DFT results

Ga2GeTe [I-42d] by strained cells' levels (r²SCAN, without spin-orbit coupling) -> electrons' deformation potential 8.0 eV
Cs2CuSbCl6 [Fm-3m], temperature: 300, bands: hse06, carriers: electrons, doping: 19 by strained cells' levels (r²SCAN, without spin-orbit coupling) -> electrons' deformation potential 2.7 eV
marcasite-type RuTe2 [Pnnm], temperature: 900, bands: hse06, carriers: electrons, doping: 19 by strained cells' levels (r²SCAN, without spin-orbit coupling) -> electrons' deformation potential 3.3 eV